Computed values

We ran r2SCAN+rVV10 on PtSnS$_4$ (P2/m, #10) and found that its mean electron mass is 0.60 m_e.